With GGA-PBE, we obtain for NbNiSi [#93] a volume of the unit cell (12 atoms) of 187.1 Å³.
With HSE06 hybrid DFT, we obtain for TiV2MoS6 [R3] a unit cell volume (hexagonal axes, 30 atoms) of 477.5 Å³.
With optB88-vdW, we obtain for SnSi3O8 [C2/m] a unit cell volume of 217.1 Å³ and a number of atoms in the cell of 24.
With r2SCAN meta-GGA, we obtain for WCS [C2/m] a cell volume V of 142.6 Å³, a number of atoms in the cell of 12 and a volume per atom of 11.88 Å³.
With Stillinger-Weber (force field), we obtain for Hg<sub>5</sub>Se<sub>2</sub>Te<sub>3</sub> [#119] a unit cell volume of 627.9 Å³ and a number of formula units Z of 2.
With r2SCAN meta-GGA, we obtain for Na<sub>2</sub>Sr<sub>2</sub>MnTe<sub>4</sub> [#131] a cell volume V of 595.3 Å³, a number of formula units Z of 2 and a volume per atom of 33.07 Å³.
Calculations on Si3C5 [P-43m] with GGA-PBEsol yield a unit-cell volume (8 atoms) of 73.20 Å³ and a volume per atom of 9.151 Å³.
With r2SCAN meta-GGA, we obtain for TaNbZn<sub>2</sub> [#99] a volume of the conventional unit cell of 66.53 Å³, a number of atoms in the cell of 4 and a volume per atom of 16.63 Å³.
Calculations on cubic BSb with vdW-DF-cx yield a unit cell volume (Z = 4) of 144.1 Å³.
With DFT-LDA, we obtain for Cu<sub>2</sub>SeBr<sub>2</sub> [#47] a unit cell volume (Z = 1) of 125.3 Å³ and a volume per atom of 25.06 Å³.
With r2SCAN meta-GGA, we obtain for Sc<sub>10</sub>Sn<sub>3</sub>Sb<sub>3</sub> [#189] a volume of the conventional unit cell (16 atoms) of 369.8 Å³.
Calculations on Rb<sub>2</sub>BaCu [#164] with DFT-LDA yield a conventional cell volume (Z = 2) of 409.4 Å³.